Computed values

crystal  symmetry  theory  result
ScIn2Cl4F  P4/mmm  r²SCAN+rVV10  volume of the conventional unit cell 215.3 Å³; number of formula units Z 1
orthorhombic nickel germanide  Pnma, orthorhombic  PET-OMat-S (machine-learned potential)  volume of the conventional unit cell 109.1 Å³; number of atoms in the cell 8
orthorhombic Al₃InP₄  Amm2, orthorhombic  AM05  volume of the conventional unit cell 350.7 Å³; number of formula units Z 2
tetragonal Hf₂TiNbN₄  I4̄m2, tetragonal  DFT-r2SCAN  unit-cell volume 174.8 Å³; number of formula units Z 2